First-principles data

crystal, space group, functional, volume of the unit cell [Å³], number of formula units Z, volume per atom [Å³]
LaBiSbO6, No. 36, r²SCAN+rVV10, 989.3, 8, 13.74